Simulation summary

BiInO₆SbSc (space group R3) (at 2 GPa) was studied in GGA-PBEsol, where its static dielectric constant ε0 equals 26.5.

Within r²SCAN, GaSn₂Ta₅ (space group I4/mcm) is found to have a density of electronic states at εF of 0.56 per eV per atom.

AsCs₂NaS₄ (space group C2/m) was studied in r2SCAN+rVV10, where its magnitude of e²qQ/h at the As site equals 18.8 MHz and its position of the highest-frequency peak in the arsenic NQR spectrum equals 9.53 MHz.

Within HSE06, Al₂As₅BGa₂ (space group P1) (P1 order with 63% unlike pairs) is found to have an energy measured from that of the Cm ordering with an unlike-pair fraction of 58% of -0.085 meV per atom.

The (102) face of BCuHg₂S₄ (space group I4̄) (terminated by 2 S, with CuHg₂BS beneath, from the bulk band edges) was studied in HSE06, where its surface ionization potential (IP) equals 5.99 eV.

Within r2SCAN+D3(BJ), a neutral Al vacancy (VAl) (site 1 of 7) in Al₇As₆InP₂ (space group R3m) (48-atom cell, from the pure elements) is found to have a ΔEf of 4.71 eV.

N on S's site in Ag2GaAlS4 (space group I-4) was studied in r2SCAN with HSE06 band edges, where its N_unpaired (q = 0) equals 1 and its N_unpaired (q = -1) equals 0.00.

CrF3 (space group P4/mbm) was studied in r2SCAN+U, where its nearest-neighbour Cr–F distance equals 1.90 Å.

Within r²SCAN, the (001) face of Au₃Ga₄SiSr₂ (space group P4̄m2) (Sr-terminated, with Ga beneath) is found to have a work function φ of 2.14 eV.

Within r²SCAN, Ba₈Bi₄O₁₇ (space group P1) is found to have a 5p orbital population per Ba atom (occupied states) of 5.9, a VBM-referenced center of mass of the occupied Ba 5p partial DOS of -11.53 eV, a 6s orbital population per Bi atom (occupied states) of 1.2, a VBM-referenced center of mass of the occupied Bi 6s partial DOS of -9.07 eV, a 6p orbital population per Bi atom (occupied states) of 1.2 and a VBM-referenced center of mass of the occupied Bi 6p partial DOS of -4.12 eV.

Within r²SCAN, HfIr₂ (space group I4₁/amd) is found to have a ħω_p (intraband, unscreened) of 4.83 eV, a lowest bare plasma energy over all polarisations of 2.99 eV, a position of the lowest plasmon resonance of 14.62 eV, a percentage of solar radiation absorbed by an opaque slab of 43 %, a daylight transmission at 10 nm thickness of 18 % and a width of the hyperbolic region of 0.00 eV.

Mg₃Sc₂Zr (space group P4/mmm) was studied in r²SCAN, where its main component Vzz of the EFG tensor at Sc equals -0.71 ×10²¹ V/m², its Sc quadrupolar asymmetry parameter ηQ equals 0.00, its magnitude of e²qQ/h at the Sc site equals 3.77 MHz, its position of the highest-frequency peak in the scandium NQR spectrum equals 0.808 MHz, its main component Vzz of the EFG tensor at Zr equals 1.94 ×10²¹ V/m² and its Zr quadrupolar asymmetry parameter ηQ equals 0.00.

Im3̄m K(110)/Pnma YF₃(010) was studied in r2SCAN+rVV10, where its d_min (film–substrate) equals 2.64 Å and its interfacial dipole equals 0.09 eV.

Ba₄LiNb₃O₁₂ (space group Im3̄m) was studied in GW (G0W0 from r2SCAN), where its strong-absorption edge at α = 10 × 10⁴ cm⁻¹ equals 4.474 eV, its optical reflectance for 589 nm light equals 13.78 %, its refractive index n (λ = 589 nm) equals 2.180, its Im(ñ) at 589 nm equals 0.000, its refractive index n (λ = 193 nm) equals 2.628 and its Im(ñ) at 193 nm equals 1.369.

Within GGA-PBEsol, H₂HfS (space group R3m) is found to have an elastic stiffness coefficient c44 of 68.12 GPa, a Voigt-Reuss-Hill Poisson ratio ν_VRH of 0.231, a polycrystalline longitudinal sound velocity of 5.448 km s⁻¹, a S-wave velocity of the polycrystalline material of 3.222 km s⁻¹ and a Debye characteristic temperature from elastic data of 483.8 K.

Within r²SCAN, the (010) surface of MgHfGe3O9 (space group P-1) is found to have a surface energy of 1.24 J/m2.

A chemically disordered alloy of Sc₀.₇₅Y₀.₂₅B₁₂ (space group Fm3̄m) was studied in r²SCAN, where its average first-neighbour Sc–B interatomic distance equals 2.75 Å and its average first-neighbour Y–B interatomic distance equals 2.77 Å.

Within r²SCAN, EuBi3V4O16 (space group P-4m2) is found to have a ⟨q_Bader⟩(Eu) of 2.20 e, a ⟨q_Bader⟩(Bi) of 2.16 e, a ⟨q_Bader⟩(V) of 2.25 e and a ⟨q_Bader⟩(O) of -1.11 e.

Within r²SCAN, Hf4BN3 (space group Pm-3m) is found to have a volume per atom of 12.1 Å^3/atom.

Within r²SCAN, F₆NaPdRb₂ (space group I4/mmm) is found to have a me* of 3.10 m_0.

LaTaON₂ (lanthanum tantalum oxynitride) (space group Pmc2₁) was studied in r²SCAN, where its convex hull distance ΔE_hull equals 11 meV per atom, its cohesive energy per atom equals 7.10 eV per atom, its D_calc equals 9.06 g cm⁻³ and its formation energy E_f calculated with spin–orbit coupling (SOC) equals -2.237 eV per atom.

La₂Pd₉Ti (space group P4/mmm) was studied in r²SCAN, where its worst-axis ρ0λ equals 26.8 ×10⁻¹⁶ Ω m².

Within r²SCAN, Cu8AuZn4 (space group Pmm2) is found to have a spectral reflectance R(λ) at 450 nm of 59 %, a spectral reflectance R(λ) at 550 nm of 70 %, a spectral reflectance R(λ) at 633 nm of 80 % and a spectral reflectance R(λ) at 650 nm of 81 %.

Within r²SCAN, GaLa₂Sn₂ (space group C2/m) is found to have a heat of formation of -0.83 eV per atom.